Calculated properties

At the r2SCAN level, As₃NiSr₂Zn₂ (P6₃/mmc, no. 194) shows a formation energy of -0.83 eV per atom.
At the r2SCAN level, B₂LaRu₂ (Fddd, no. 70) shows a formation energy of -0.59 eV per atom.
At the r2SCAN level, Ag₆GeO₉Si₂ (P2₁2₁2₁, no. 19) shows a formation energy of -1.36 eV per atom.
According to r²SCAN+rVV10, Cl₁₈Cs₂Nb₆Pb (R3̄, no. 148) has a formation energy of -1.75 eV per atom.
At the r²SCAN+D3(BJ) level, C₁₀H₈As₃O₆V (C2, no. 5) shows a formation energy of -0.23 eV per atom.
According to r²SCAN+rVV10, Pd₂SSe (P4̄, no. 81) has a formation energy of -0.41 eV per atom.
According to r2SCAN, NOTi₆ (P3̄1c, no. 163) has a formation energy of -1.30 eV per atom.
At the r²SCAN+U level, BaCuF₄ (I4/mcm, no. 140) shows a formation energy of -3.04 eV per atom.